r2SCAN run on Cu2MgSnSe4 [I-42m] finished: magnetic moment = 0.00 Bohr magnetons per atom